Simulation summary

r²SCAN+U and HSE06 predicts that BaFeSn2F8 (P-1, #2) has a position of the strongest infrared absorption band of 325 cm^-1, an integrated intensity of the strongest infrared absorption band of 514 km/mol, a total infrared intensity of 3872 km/mol and a frequency of the highest polar LO mode of 529 cm^-1.
DFT-r2SCAN predicts that Ca2ScAlS5 (Cmc2_1, #36) has a frequency of the highest polar LO mode of 537 cm^-1.